Computed values

crystal; symmetry; method; result
Li4SiGeO6; Cm; PW91; "cell volume V 255.7 Å³; number of formula units Z 2; volume per atom 10.65 Å³"
ScCe₂Rb₃Te₆; C2/m; r2SCAN+rVV10; "unit cell volume (Z = 2) 905.8 Å³; volume per atom 37.74 Å³"
NbNaRb₂O₄; I4̄2m; vdW-DF2; unit cell volume (Z = 2) 350.7 Å³
ZnSCl₂; C2; r2SCAN meta-GGA; "cell volume 1956 Å³; number of formula units Z 16; volume per atom 30.57 Å³"
ordered In₀.₄Ga₀.₆As₀.₄Sb₀.₆; R3m; r2SCAN+SOC; "unit-cell volume (hexagonal axes) 864.1 Å³; number of atoms in the cell 30; volume per atom 28.80 Å³"
Sc2Cu3Si; P63/mmc; r2SCAN meta-GGA; "volume of the unit cell 176.3 Å³; number of atoms in the cell 12"
Cu₃InO₂; Cmme; DFT (PBEsol); "unit-cell volume 353.3 Å³; number of atoms in the cell 24; volume per atom 14.72 Å³"
V₃Te₂; I4/mmm; r2SCAN+D3(BJ); volume of the conventional unit cell (10 atoms) 189.1 Å³
SnNi₃; Pmmn; r2SCAN meta-GGA; "unit cell volume 100.2 Å³; number of formula units Z 2; volume per atom 12.53 Å³"
CdKSb; P4/nmm; DFT (PBEsol); "volume of the conventional unit cell (6 atoms) 186.9 Å³; volume per atom 31.15 Å³"
La₄PTe₂Se; P2/m; r2SCAN+rVV10; unit-cell volume (Z = 1) 245.7 Å³
Ag2CuAuSb2; P-4m2; r2SCAN meta-GGA; "cell volume V (Z = 1) 120.8 Å³; volume per atom 20.13 Å³"